First-principles data

Calculations on Co1 Gd6 Te2 [P-62m, no. 189] (-3% uniaxial strain along [0001]) with PBEsol+DMFT yield an electronic specific heat coefficient of 20.304 mJ/(mol K²).